Simulation summary

molybdenum mononitride (No. 194) / r2SCAN / line resistivity at 8 nm linewidth and 300 K (square cross-section, r2SCAN with any spin-orbit coupling correction): 19.4 uOhm cm / electron Drude lifetime τD at T = 300 K from r2SCAN, with spin–orbit correction if any: 5.6 fs / ρph(77 K) from Ziman's formula (r2SCAN, with any SOC correction): 2.18 uOhm cm / plasma energy ħω_p (r2SCAN): 6.83 eV / d ln ρe-ph/dT at T = 300 K (r2SCAN, SOC-corrected where applicable): 0.406 % per K / r2SCAN electrical resistivity anisotropy ratio (max/min, including any SOC correction): 4.12